r2SCAN meta-GGA gives CaPb2RuO6 (R-3) an E_hull of 36 meV per atom, a cohesive energy (E_coh) of 4.70 eV/atom, a DOS(EF) of 0.20 per eV per atom, a bare electronic specific heat coefficient γ of 4.7 mJ/(mol K²), a mass density of 7.85 g/cc and a formation energy with SOC of -1.534 eV/atom.